{"compound": "Ag4AuGa", "space_group": "Amm2", "method": "r2SCAN meta-GGA", "unit-cell volume [Å³]": 205.2, "number of formula units Z": 2, "volume per atom [Å³]": 17.10}
{"compound": "rock salt LaSe", "method": "PET-MAD (a learned potential that was trained on r²SCAN), at its own relaxed structure and not DFT's", "conventional cell volume (8 atoms) [Å³]": 227.1}
{"compound": "B2 CaO", "method": "GGA-PBEsol", "unit cell volume [Å³]": 24.10, "number of atoms in the cell": 2}
{"compound": "MgIr2", "space_group": "Fd-3m", "method": "MACE-MPA-0 (machine-learned potential)", "unit-cell volume [Å³]": 392.4, "number of formula units Z": 8, "volume per atom [Å³]": 16.35}
{"compound": "Cs3Rb4KCl8", "space_group": "R-3m", "method": "r²SCAN+rVV10", "unit cell volume (hexagonal axes) [Å³]": 1774, "number of formula units Z": 3, "volume per atom [Å³]": 36.96}
{"compound": "MgZn2Te3", "space_group": "P31m", "method": "OFR2", "unit cell volume (Z = 2) [Å³]": 353.2}
{"compound": "CaPbTi2O6", "space_group": "Pmm2", "method": "GGA-PBEsol", "volume of the conventional unit cell (Z = 1) [Å³]": 126.7}
{"compound": "Ti4NiAg", "space_group": "P4/mmm", "method": "r2SCAN meta-GGA", "volume of the unit cell [Å³]": 94.80, "number of formula units Z": 1, "volume per atom [Å³]": 15.80}
{"compound": "Ta3NbW2Mo2", "space_group": "I4mm", "method": "MACE-MPA-0 (machine-learned potential)", "unit cell volume [Å³]": 272.0, "number of formula units Z": 2}
{"compound": "bcc Ta", "method": "GGA-PBE", "unit cell volume [Å³]": 36.54, "number of atoms in the cell": 2}
{"compound": "A15 W3Si", "method": "r2SCAN meta-GGA", "unit cell volume (Z = 2) [Å³]": 118.6}
{"compound": "Zr2NbSb", "space_group": "P4/mmm", "method": "GGA-PBEsol", "volume of the unit cell (4 atoms) [Å³]": 81.66}